We ran r²SCAN+rVV10 on K4LaNp3S8 (R-3m) and found that its effective DOS N$_v$ (T = 300 K) is 7.9e+19 cm^-3, its energy offset ΔE to the next same-spin valence band is 0.00 eV and its energy separation between the spin-up and spin-down valence-band maxima is 2.17 eV. When Rb3PbCr2Cl9 (C2) is calculated with r²SCAN+U+rVV10, the effective DOS N$_v$ (T = 300 K) is 2.5e+19 cm^-3, the energy offset ΔE to the next same-spin valence band is 0.39 eV and the energy separation between the spin-up and spin-down valence-band maxima is 2.09 eV. When CrRb$_5$Cl$_8$ (Cmmm) is calculated with r²SCAN+U+rVV10, the effective DOS N$_v$ (T = 300 K) is 7e+20 cm^-3, the energy offset ΔE to the next same-spin valence band is 0.00 eV and the energy separation between the spin-up and spin-down valence-band maxima is 0.06 eV. When CsYMnBr6 (P312) is calculated with r²SCAN+U+rVV10, the effective DOS N$_v$ (T = 300 K) is 4.2e+20 cm^-3, the energy offset ΔE to the next same-spin valence band is 0.00 eV and the energy separation between the spin-up and spin-down valence-band maxima is 0.62 eV. We ran r2SCAN meta-GGA on Gd2Zr2O7 (P21/c) and found that its effective DOS N$_v$ (T = 300 K) is 8.4e+20 cm^-3, its energy offset ΔE to the next same-spin valence band is 0.00 eV and its energy separation between the spin-up and spin-down valence-band maxima is 0.02 eV. We ran r²SCAN+U on CoLiP$_3$O$_9$ (P2$_1$2$_1$2$_1$) and found that its effective DOS N$_v$ (T = 300 K) is 1.6e+20 cm^-3, its energy offset ΔE to the next same-spin valence band is 0.00 eV and its energy separation between the spin-up and spin-down valence-band maxima is 0.64 eV. When V$_2$O$_3$F$_2$ (P-1) is calculated with r²SCAN+U, the effective DOS N$_v$ (T = 300 K) is 3.1e+20 cm^-3, the energy offset ΔE to the next same-spin valence band is 0.13 eV and the energy separation between the spin-up and spin-down valence-band maxima is 1.55 eV. We ran r²SCAN+rVV10 on Tl2PuCl6 (C2/m) and found that its effective DOS N$_v$ (T = 300 K) is 5e+20 cm^-3, its energy offset ΔE to the next same-spin valence band is 0.07 eV and its energy separation between the spin-up and spin-down valence-band maxima is 0.50 eV.